DFT results

- GaS [P-6m2], As on S's site, site 2i at 2/3 1/3 0.15: r2SCAN+rVV10 with HSE06 band edges unpaired electron count at charge 0 1, unpaired electron count at charge -1 0.00